compound; space group; method; remark; unit-cell volume [Å³]; number of formula units Z
CrAs₂; Pnn2, No. 34; MACE-MPA-0+D3(BJ) (machine-learned potential); doubtful: it relaxed to a cell whose proportions differ from the given one's by over 8%; 97.58; 2